Calculated properties

tetragonal GeLaSc (I4/mmm, No. 139)
functional: DFT (r2SCAN)
unit cell volume: 311.0 Å³
number of atoms in the cell: 12

BaCaNi2Ru2Ge4 (C222)
functional: hybrid DFT (HSE06)
unit cell volume: 372.4 Å³
number of formula units Z: 2
volume per atom: 18.62 Å³

Sc3AgAl2 (P4/mmm)
functional: HISS
remark: doubtful: it relaxed to a cell whose proportions differ from the given one's by over 8%
unit cell volume (Z = 1): 117.7 Å³
volume per atom: 19.61 Å³

tetragonal BaLa2O5Zn (I4/mcm, No. 140)
functional: DFT-PBEsol
unit cell volume (Z = 4): 538.2 Å³

orthorhombic Br3CaCs2I (Immm, No. 71)
functional: r²SCAN+rVV10
unit cell volume: 611.4 Å³
number of formula units Z: 2

orthorhombic hafnium trialuminide (Fmmm, No. 69)
functional: MACE-MPA-0 (machine-learned potential)
unit cell volume: 270.1 Å³
number of atoms in the cell: 16
volume per atom: 16.88 Å³

Ga3BP4 (Pmm2)
functional: DFT (r2SCAN)
unit cell volume (8 atoms): 142.9 Å³
volume per atom: 17.86 Å³

tetragonal Cu3Fe (P4/mmm, No. 123)
functional: DFT-PBE
unit cell volume (4 atoms): 47.62 Å³
volume per atom: 11.90 Å³

hollandite titania
functional: PET-MAD-S 1.6 (machine-learned potential)
unit cell volume: 307.6 Å³
number of atoms in the cell: 24
volume per atom: 12.82 Å³

orthorhombic Cd3PbSeTe3 (Pmm2, No. 25)
functional: DFT-PBEsol
unit cell volume (Z = 1): 283.1 Å³

orthorhombic BaCaMgP2 (Cmc2_1, No. 36)
functional: hybrid DFT (HSE06)
unit cell volume: 520.0 Å³
number of atoms in the cell: 20

zinc blende gallium antimonide
functional: DFT-PBEsol
unit cell volume (Z = 4): 228.4 Å³

BaI2·H2O (Pnma)
functional: r²SCAN+rVV10
unit cell volume (24 atoms): 588.7 Å³

orthorhombic AsGa3Sb2 (Cmc2_1, No. 36)
functional: DFT (r2SCAN)
unit cell volume (24 atoms): 640.8 Å³

body-centered cubic germanium (Im-3m, No. 229)
functional: WC
unit cell volume: 36.90 Å³
number of atoms in the cell: 2
volume per atom: 18.45 Å³

tetragonal magnesium zirconate (I4/mcm, No. 140)
functional: rigid-ion Morse (force field)
unit cell volume (20 atoms): 257.0 Å³
volume per atom: 12.85 Å³

orthorhombic CoMo (Pmma, No. 51)
functional: MACE-MPA-0 (machine-learned potential)
unit cell volume: 51.56 Å³
number of formula units Z: 2

La3MoO6 (R-3)
functional: DFT (r2SCAN)
remark: not the ground state
unit cell volume (hexagonal axes, Z = 6): 977.3 Å³

hcp Co (P63/mmc)
functional: DFT (LDA)
unit cell volume: 20.07 Å³
number of atoms in the cell: 2
volume per atom: 10.04 Å³

HfTa2N (P4/nmm)
functional: vdW-DF-cx
unit cell volume (8 atoms): 119.8 Å³

cubic AgGaLu2 (Fm-3m, No. 225)
functional: DFT (r2SCAN)
unit cell volume: 345.9 Å³
number of formula units Z: 4

MnInO3 (P63cm)
functional: DFT (r2SCAN)
unit cell volume (Z = 6): 344.7 Å³

rhombohedral Ge2Na5 (R-3m, No. 166)
functional: DFT-PBEsol
unit cell volume (hexagonal axes): 493.4 Å³
number of formula units Z: 3

FrAlPo2 (C2/c)
functional: r²SCAN+rVV10
unit cell volume (16 atoms): 691.4 Å³

tetragonal Ge2NbTa2Zr (P4mm, No. 99)
functional: HSEsol
unit cell volume: 104.6 Å³
number of atoms in the cell: 6

monoclinic FeNiP2 (P2_1/m, No. 11)
functional: DFT-PBEsol
unit cell volume (8 atoms): 90.80 Å³

rhombohedral BiInMnTe4 (R3m, No. 160)
functional: PBE+D3(BJ)
unit cell volume (hexagonal axes, Z = 3): 612.3 Å³
volume per atom: 29.16 Å³

LaNiSnSi (Cmcm)
functional: DFT (r2SCAN)
unit cell volume (16 atoms): 332.5 Å³

rock salt lithium chloride (Fm-3m, No. 225)
functional: PET-OMAD-S (machine-learned potential)
unit cell volume (Z = 4): 129.9 Å³

Nb2Co2GaAs (I-42d)
functional: MACE-MPA-0 (machine-learned potential)
unit cell volume (Z = 4): 378.8 Å³
volume per atom: 15.78 Å³

triclinic Al2Ni13 (P-1, No. 2)
functional: DFT (r2SCAN)
unit cell volume (Z = 1): 161.7 Å³

tetragonal AlCaSr (P4/nmm, No. 129)
functional: DFT-PBEsol
unit cell volume: 206.9 Å³
number of formula units Z: 2